formula & symmetry & case & theory & largest on-site spin moment [μ_B] \\
\hline
FeNbO4 & Pnc2 & on the lattice of ScNbO4 & TPSS & 4.049 \\